DFT results

compound, space group, functional, result
Sr20Au7ScO32, I-42m, r2SCANh, volume of the unit cell (120 atoms) 1800 Å³
Ag5Sn, R32, HSE, "volume of the unit cell (hexagonal axes, Z = 3) 334.6 Å³; volume per atom 18.59 Å³"
tetragonal CsAgO, I4/mmm, GGA-PBEsol, volume of the unit cell (24 atoms) 631.5 Å³
orthorhombic Nb3Hf2VGeSi2, Amm2, SevenNet-l3i5 (machine-learned potential), volume of the unit cell 309.6 Å³; number of formula units Z 2